Calculated properties

compound, space group, case, method, remark, result
Sr2RhTaO6, "I4/m, No. 87", Rh-on-Ta antisite (Rh_Ta), r²SCAN with HSE06 band edges, further charges may be stable, "relaxation energy for hole capture in charge state -2 0.39 eV; ⟨ħω⟩ (h⁺ capture, initial q = -2) 40 meV; lower limit on the Huang–Rhys factor for hole capture by a center of charge -2 9.6"
wurtz-stannite Cu2MgSiSe4, -, vacancy on the Si sublattice (V_Si), r²SCAN with HSE06 band edges, further charges may be stable, relaxation energy for hole capture in charge state -2 0.11 eV; FWHM at 300 K of the luminescence from hole capture by a centre of charge -2 0.18 eV
Hg2GeO4, Fddd, Ge vacancy, r²SCAN+rVV10 with HSE06 band edges, further charges may be stable, "relaxation energy for hole capture in charge state 0 0.51 eV; ⟨ħω⟩ (h⁺ capture, initial q = 0) 43 meV; FWHM at 300 K of the luminescence from hole capture by a centre of charge 0 0.42 eV"